With r2SCAN+rVV10, we obtain for Ba4SeS3 (Cmmm) an isochoric heat capacity (50 K) of 86.4 J/(mol K), an isochoric heat capacity (100 K) of 152.0 J/(mol K), an isochoric heat capacity (200 K) of 184.8 J/(mol K), an isochoric heat capacity (298 K) of 192.8 J/(mol K), an isochoric heat capacity (600 K) of 197.6 J/(mol K) and an isochoric heat capacity (1000 K) of 199.2 J/(mol K).
With r2SCAN, we obtain for Al7AuCa2 (P4mm) an energy above hull of 0.0 meV/atom, a cohesive energy of 3.67 eV/atom, a states at Fermi level of 0.24 per eV per atom, an unenhanced Sommerfeld coefficient of 5.6 mJ/(mol K²), a density of 3.78 g/cm³ and a formation energy with spin-orbit coupling of -0.409 eV/atom.
With r2SCAN, we obtain for AgRh2Sr5 (I4/mcm) an energy above hull of 0.0 meV/atom, a cohesive energy of 3.07 eV/atom, a states at Fermi level of 0.66 per eV per atom, an unenhanced Sommerfeld coefficient of 12.48 mJ/(mol K²) and a density of 4.92 g/cm³.
Calculations on amorphous Co-B-Al (29 at.% B and 11 at.% Al, balance Co) with r2SCAN (remark: a learned potential made the glass) yield a vibrational entropy at 300 K of 2.61 k_B per atom and a zero-point energy of 58.0 meV/atom.
With PBEsol+DMFT, we obtain for CuRh4 (I4/m) an electronic heat capacity coefficient γ of 17.485 mJ/(mol K²). Experimentally, Rh0.8Cu0.2 (alloy, Fm-3m) has a Sommerfeld coefficient of 2.7 mJ/(mol K²) (low-temperature heat capacity).
Calculations on amorphous silicon germanium titanium boron oxide (Si0.54Ge0.22Ti0.16B0.08O1.96) with r2SCAN+rVV10 (remark: a learned potential made the glass; the cells have voids) yield a vibrational entropy at 300 K of 1.94 k_B per atom and a zero-point energy of 96.0 meV/atom.
With r2SCAN+rVV10, we obtain for Mn3Cs2Se4 (Ibam) an isochoric heat capacity (50 K) of 101.7 J/(mol K), an isochoric heat capacity (100 K) of 166.5 J/(mol K), an isochoric heat capacity (200 K) of 206.1 J/(mol K), an isochoric heat capacity (298 K) of 216.0 J/(mol K), an isochoric heat capacity (600 K) of 222.3 J/(mol K) and an isochoric heat capacity (1000 K) of 224.1 J/(mol K).
With r2SCAN, we obtain for Ga2La6Si (Immm) an energy above hull of 82 meV/atom, a cohesive energy of 4.22 eV/atom, a states at Fermi level of 0.91 per eV per atom, an unenhanced Sommerfeld coefficient of 19.35 mJ/(mol K²) and a density of 5.99 g/cm³.